First-principles data

When TaIr2Cu (I4/mmm) is calculated with HSE06 hybrid DFT (remark: without LO-TO splitting), the maximum zone-center phonon frequency (no LO-TO splitting) is 211 1/cm.